First-principles data

Q: What does r2SCAN+rVV10 give for Cs2AgCmI6 in Fm-3m?
A: The net magnetisation is 0.00 μB per formula unit.